According to r²SCAN, Re5Sc2Zr (R-3m) has a total spin moment per formula unit of 0.00 μB.
According to r2SCAN+U, CaO14P4V3 (P21/c) has a total spin moment per formula unit of 0.00 μB.
According to r²SCAN, AsPd3 (I-4) has a total spin moment per formula unit of 0.00 μB.
According to r²SCAN, AlFe2Mn (P4/mmm) has a total spin moment per formula unit of 8.04 μB.
According to LDA, NbO8Ti2V (Pmmm) (remark: another spin order may be lower) has a total spin moment per formula unit of 1.57 μB.
According to r2SCAN+U, Sr3V2O6 (P-1) has a total spin moment per formula unit of 0.00 μB.
According to r²SCAN, Mn3Na2O6Pd (P-1) (remark: another spin order may be lower) has a total spin moment per formula unit of 10.87 μB.
According to PBEsol, Hf3P4V (P3m1) has a total spin moment per formula unit of 0.14 μB.
At the HSE06 level, Cu2HgSe2SiTe2 (C2) shows a total spin moment per formula unit of 0.00 μB.
According to PBEsol, Ti5CrN6 (C2/m) (remark: not the ground state) has a total spin moment per formula unit of 2.03 μB.
According to r²SCAN, AgLi3S6Se2Y4 (C2/m) has a total spin moment per formula unit of 0.00 μB.
At the PBEsol level, AgCoRu5 (R3m) (remark: another spin order may be lower) shows a total spin moment per formula unit of 1.19 μB.
At the revPBE+D3 level, Ni2TiAl (Fm-3m) shows a total spin moment per formula unit of 0.00 μB.
According to PBEsol, Cu4O3 (I41/amd) has a total spin moment per formula unit of 0.00 μB.
According to r²SCAN, B2CsO6Ta (Pmn21) has a total spin moment per formula unit of 0.00 μB.
At the r²SCAN level, O8Re2Sr (P21/c) shows a total spin moment per formula unit of 0.00 μB.
According to r²SCAN, HfN2Zr (R-3m) has a total spin moment per formula unit of 0.00 μB.
At the r²SCAN level, Ca2Mg3CdNiS7 (R3m) shows a total spin moment per formula unit of 0.00 μB.
At the r²SCAN level, CdCr2O8Si2 (P-3c1) shows a total spin moment per formula unit of 0.00 μB.
At the HSEsol level, CdGaAlS4 (I-4) shows a total spin moment per formula unit of 0.00 μB.
At the r²SCAN level, Ba2YRuO6 (Fm-3m) shows a total spin moment per formula unit of 0.00 μB.
According to HSE06, UBi (Pm-3m) has a total spin moment per formula unit of 3.20 μB.
At the r²SCAN level, Ba2H6Sr (P-62m) shows a total spin moment per formula unit of 0.00 μB.
According to r2SCAN+rVV10, NaPbCl3 (Pnma) has a total spin moment per formula unit of 0.00 μB.
According to LDA, Ni2MnGa (I4/mmm) has a total spin moment per formula unit of 4.10 μB.
According to r2SCAN+U, CrMn2O8P2 (P21/c) has a total spin moment per formula unit of 0.00 μB.
At the r²SCAN level, Rb3BaHTe2 (I4mm) shows a total spin moment per formula unit of 0.00 μB.
According to r²SCAN, Ir3MgTi2 (P4/mmm) has a total spin moment per formula unit of 0.00 μB.
At the r2SCAN+U level, LiGaO2 (Pna21) shows a total spin moment per formula unit of 0.00 μB.
According to r²SCAN, AsInY (P4/nmm) has a total spin moment per formula unit of 0.00 μB.
According to r2SCAN+rVV10, SbSr3Te3Y (P4/mmm) has a total spin moment per formula unit of 0.00 μB.
At the r2SCAN+rVV10 level, Cs3H4K (I-43m) shows a total spin moment per formula unit of 0.00 μB.